1. tetragonal Y$_{3}$Ni$_{4}$B$_{4}$C$_{3}$ (I4/mmm): r2SCAN+rVV10 volume of the unit cell (Z = 2) 318.9 Å³
2. cubic aluminum monoselenide (Fm$\bar{3}$m): PBEsol unit cell volume 157.2 Å³, number of formula units Z 4
3. tetragonal BaRh$_{2}$Sb$_{2}$ (I4/mmm): PET-MAD-S 1.6 (machine-learned potential) cell volume V 252.3 Å³, number of formula units Z 2
4. wurtzite boron phosphide: r2SCAN unit cell volume (Z = 2) 46.55 Å³
5. Hf5ZrON4 (Cm): r2SCAN unit cell volume (Z = 2) 279.2 Å³
6. monoclinic MnTeO$_{4}$ (P2$_{1}$/c): PBE+U unit cell volume (Z = 2) 149.2 Å³
7. cubic ScCuZnAl (F$\bar{4}$3m): LDA unit cell volume (16 atoms) 231.5 Å³
8. trigonal AsSeCl (P3m1): HSE06+D3 volume of the conventional unit cell 72.86 Å³, number of formula units Z 1
9. trigonal SnPbSi (P$\bar{3}$m1): SCAN+rVV10 conventional cell volume (Z = 2) 184.4 Å³
10. hexagonal MnNi$_{3}$ (P6$_{3}$/mmc): r2SCAN+rVV10 volume of the conventional unit cell (8 atoms) 89.06 Å³
11. monoclinic InB$_{3}$As$_{2}$Sb$_{2}$ (C2): r2SCAN unit cell volume (16 atoms) 306.3 Å³
12. Sr2ZnAs2 (I4/mmm): PBEsol conventional cell volume (Z = 2) 310.0 Å³, volume per atom 31.00 Å³
13. Rb2NaAgF6 (Fm-3m): r2SCAN cell volume V (Z = 4) 639.2 Å³
14. rhombohedral MnCu$_{3}$Al$_{4}$ (R$\bar{3}$m): r2SCAN unit-cell volume (hexagonal axes) 364.1 Å³, number of formula units Z 3, volume per atom 15.17 Å³
15. monoclinic Zr$_{2}$TiSSe$_{5}$ (Cm): PBE+D3(BJ) unit cell volume (Z = 2) 408.3 Å³
16. hexagonal AuAg$_{3}$In$_{2}$ (P$\bar{6}$m2): MACE-MPA-0 (machine-learned potential) cell volume 118.7 Å³, number of atoms in the cell 6, volume per atom 19.78 Å³